Formula; Symmetry; Functional; Remark; Result
triclinic ScTaO3(SO4); No. 1; r²SCAN+rVV10; -; unit-cell volume (20 atoms) 240.8 Å³
monoclinic K3Pu(BO3)2; No. 12; r²SCAN+U; -; "unit-cell volume 368.2 Å³; number of formula units Z 2"
Sr3CaRh2Ag2N2; Fmmm; hybrid DFT (HSE06); -; unit-cell volume (40 atoms) 866.0 Å³
trigonal In4Al2AsSb5; No. 156; r²SCAN+D3(BJ); -; unit-cell volume (Z = 1) 379.1 Å³
MgCd2Pr; Fm-3m; DFT-PBE; -; unit-cell volume (16 atoms) 402.6 Å³
C10H10Cl4N2Pt; C2/m; HSE06+D3(BJ); -; unit-cell volume (Z = 2) 619.4 Å³
LuTiO3 perovskite; -; r²SCAN+U; -; unit-cell volume (20 atoms) 225.6 Å³
sphalerite (ZnS); -; DFT (r2SCAN); -; "unit-cell volume (8 atoms) 156.3 Å³; volume per atom 19.54 Å³"
orthorhombic Be2Ag4SiGeTe8; No. 38; PET-MAD-S 1.6 (machine-learned potential); -; "unit-cell volume 913.7 Å³; number of formula units Z 2; volume per atom 28.55 Å³"
trigonal ZrSeTe; No. 156; r²SCAN+rVV10; -; unit-cell volume (Z = 3) 254.9 Å³
monoclinic Cs3La2LuS6; No. 12; PET-OMat-S (machine-learned potential); -; unit-cell volume (Z = 2) 753.7 Å³
CuGaSeTe; I212121; DFT-PBEsol; -; "unit-cell volume 387.3 Å³; number of atoms in the cell 16"
monoclinic HfPtSSe3; No. 6; DFT (LDA); -; "unit-cell volume 125.0 Å³; number of atoms in the cell 6; volume per atom 20.83 Å³"
MgCdSe2; Pmn21; r²SCAN+rVV10; -; "unit-cell volume 200.7 Å³; number of formula units Z 2"
cubic Sr6Mg23In; No. 225; DFT (r2SCAN); -; unit-cell volume (Z = 4) 3391 Å³
WNiP; P-62m; hybrid DFT (HSE06); -; "unit-cell volume 108.7 Å³; number of atoms in the cell 9"
monoclinic Y4Rh2Zn5; No. 10; DFT (r2SCAN); -; "unit-cell volume (11 atoms) 229.9 Å³; volume per atom 20.90 Å³"
PdPt2Cl6; P-1; r²SCAN+rVV10; -; "unit-cell volume 408.6 Å³; number of formula units Z 2"
trigonal In3Al2BN6; No. 157; DFT-PBE; -; unit-cell volume (12 atoms) 147.6 Å³
monoclinic InAl4PAs4; No. 8; PET-OMAD-S (machine-learned potential); -; "unit-cell volume 466.1 Å³; number of atoms in the cell 20; volume per atom 23.31 Å³"
rhombohedral Cd2In3MnS8; No. 166; DFT (LDA); doubtful; unit-cell volume (hexagonal axes, 42 atoms) 880.1 Å³
Fe2CoB3; P-1; DFT (r2SCAN); -; unit-cell volume (12 atoms) 95.40 Å³
AgAu3Zn; P-1; DFT (r2SCAN); -; "unit-cell volume 167.3 Å³; number of atoms in the cell 10"
BeSnAsP; Cc; DFT (r2SCAN); -; unit-cell volume (Z = 4) 336.3 Å³